DFT results

LaGd2Mg3CdIn2 [Amm2]; r2SCAN meta-GGA; E_f: -0.45 eV atom⁻¹
cubic intermetallic Ba₄Ni [Pm3̄m]; DFT (PBEsol); E_f: 0.04 eV atom⁻¹
monoclinic SrInPaO₅ (strontium indium protactinium oxide) [C2/c]; r2SCAN meta-GGA; E_f: -3.02 eV atom⁻¹
rock-salt LiBr [Fm-3m]; vdW-DF-cx; E_f: -1.59 eV atom⁻¹; vs experiment: formation enthalpy -83.9 kcal/mol (NaCl type, 298 K)
monoclinic intermetallic In₆Ga₅Sn [C2/m]; r2SCAN meta-GGA; E_f: 0.08 eV atom⁻¹
tetragonal ordered LaAs₂O₄Br₀.₅Cl₀.₅ [I4/mmm]; MS0 (remark: doubtful: it includes the strain energy of another functional's geometry); E_f: -1.77 eV atom⁻¹
PdSiF6 [R-3m]; PET-MAD-S 1.6 (machine-learned potential); E_f: -2.37 eV atom⁻¹
orthorhombic Fe₂Li₃Nb₃OsSn₃ [Imm2]; HSE06 hybrid DFT; E_f: -0.08 eV atom⁻¹